compound & symmetry & case & functional & remark & theoretical gap at face [eV] \\
\hline
As2BaCa (0001) surface & No. 187 & outermost layer a half-occupied layer of Ba, subsurface As & r²SCAN+rVV10 & The ionisation energy lies outside the usual range, so it may be wrong & 0.19 \\